Formula  Space group  Functional  Result
Pt2IrB2  C2/m  r²SCAN  imaginary part of the dielectric constant due to interband transitions at 0.5 eV 38; imaginary part of the dielectric constant due to interband transitions at 0.75 eV 31; imaginary part of the dielectric constant due to interband transitions at 1 eV 34; imaginary part of the dielectric constant due to interband transitions at 1.25 eV 29; imaginary part of the dielectric constant due to interband transitions at 1.5 eV 25; imaginary part of the dielectric constant due to interband transitions at 2 eV 18
Cu5Sc4La  P4/mmm  r²SCAN  imaginary part of the dielectric constant due to interband transitions at 3 eV 9.2; imaginary part of the dielectric constant due to interband transitions at 5 eV 7.5
Zn2LaSb2  P-3m1  r2SCAN+rVV10  imaginary part of the dielectric constant due to interband transitions at 3 eV 14; imaginary part of the dielectric constant due to interband transitions at 5 eV 8.8
Ag2Pt2Ca7  Imm2  r²SCAN  imaginary part of the dielectric constant due to interband transitions at 0.5 eV 58; imaginary part of the dielectric constant due to interband transitions at 0.75 eV 39; imaginary part of the dielectric constant due to interband transitions at 1 eV 32; imaginary part of the dielectric constant due to interband transitions at 1.25 eV 29; imaginary part of the dielectric constant due to interband transitions at 1.5 eV 22; imaginary part of the dielectric constant due to interband transitions at 2 eV 7.3
Mg2Rh3As  R-3m  r²SCAN  imaginary part of the dielectric constant due to interband transitions at 0.5 eV 77; imaginary part of the dielectric constant due to interband transitions at 0.75 eV 50; imaginary part of the dielectric constant due to interband transitions at 1 eV 31; imaginary part of the dielectric constant due to interband transitions at 1.25 eV 26; imaginary part of the dielectric constant due to interband transitions at 1.5 eV 28; imaginary part of the dielectric constant due to interband transitions at 2 eV 25
Co2NbTi  P4/mmm  r²SCAN  imaginary part of the dielectric constant due to interband transitions at 0.5 eV 34; imaginary part of the dielectric constant due to interband transitions at 0.75 eV 31; imaginary part of the dielectric constant due to interband transitions at 1 eV 26; imaginary part of the dielectric constant due to interband transitions at 1.25 eV 22; imaginary part of the dielectric constant due to interband transitions at 1.5 eV 23; imaginary part of the dielectric constant due to interband transitions at 2 eV 22
Sc6GeAs2Se3  C2/m  r²SCAN  imaginary part of the dielectric constant due to interband transitions at 0.5 eV 1.4; imaginary part of the dielectric constant due to interband transitions at 0.75 eV 1.0; imaginary part of the dielectric constant due to interband transitions at 1 eV 2.9; imaginary part of the dielectric constant due to interband transitions at 1.25 eV 5.2; imaginary part of the dielectric constant due to interband transitions at 1.5 eV 6.7; imaginary part of the dielectric constant due to interband transitions at 2 eV 9.8
Pt4Ca2GeSi3  P-4m2  r²SCAN  imaginary part of the dielectric constant due to interband transitions at 3 eV 6.7; imaginary part of the dielectric constant due to interband transitions at 5 eV 6.4
La2Rh4ZnGa3  P-4m2  r²SCAN  imaginary part of the dielectric constant due to interband transitions at 0.5 eV 56; imaginary part of the dielectric constant due to interband transitions at 0.75 eV 45; imaginary part of the dielectric constant due to interband transitions at 1 eV 43; imaginary part of the dielectric constant due to interband transitions at 1.25 eV 33; imaginary part of the dielectric constant due to interband transitions at 1.5 eV 28; imaginary part of the dielectric constant due to interband transitions at 2 eV 21
B19 RhMo  Pmma  r²SCAN  imaginary part of the dielectric constant due to interband transitions at 0.5 eV 36; imaginary part of the dielectric constant due to interband transitions at 0.75 eV 33; imaginary part of the dielectric constant due to interband transitions at 1 eV 31; imaginary part of the dielectric constant due to interband transitions at 1.25 eV 34; imaginary part of the dielectric constant due to interband transitions at 1.5 eV 37; imaginary part of the dielectric constant due to interband transitions at 2 eV 37
InNiBa  P21/m  r2SCAN+rVV10  imaginary part of the dielectric constant due to interband transitions at 3 eV 7.5; imaginary part of the dielectric constant due to interband transitions at 5 eV 5.0
GaCrRu2  Fm-3m  r²SCAN  imaginary part of the dielectric constant due to interband transitions at 0.5 eV 35; imaginary part of the dielectric constant due to interband transitions at 0.75 eV 18; imaginary part of the dielectric constant due to interband transitions at 1 eV 15; imaginary part of the dielectric constant due to interband transitions at 1.25 eV 26; imaginary part of the dielectric constant due to interband transitions at 1.5 eV 36; imaginary part of the dielectric constant due to interband transitions at 2 eV 36
GaAu2Sr  Pnma  r²SCAN  imaginary part of the dielectric constant due to interband transitions at 3 eV 11; imaginary part of the dielectric constant due to interband transitions at 5 eV 4.8
Al6Sr5  P-6m2  r²SCAN  imaginary part of the dielectric constant due to interband transitions at 3 eV 10; imaginary part of the dielectric constant due to interband transitions at 5 eV 4.0
Pd3WTi4  P4/mmm  r²SCAN  imaginary part of the dielectric constant due to interband transitions at 0.5 eV 120; imaginary part of the dielectric constant due to interband transitions at 0.75 eV 62; imaginary part of the dielectric constant due to interband transitions at 1 eV 38; imaginary part of the dielectric constant due to interband transitions at 1.25 eV 29; imaginary part of the dielectric constant due to interband transitions at 1.5 eV 23; imaginary part of the dielectric constant due to interband transitions at 2 eV 18
AlRu3Nb2  Cmmm  r²SCAN  imaginary part of the dielectric constant due to interband transitions at 0.5 eV 42; imaginary part of the dielectric constant due to interband transitions at 0.75 eV 31; imaginary part of the dielectric constant due to interband transitions at 1 eV 27; imaginary part of the dielectric constant due to interband transitions at 1.25 eV 25; imaginary part of the dielectric constant due to interband transitions at 1.5 eV 27; imaginary part of the dielectric constant due to interband transitions at 2 eV 25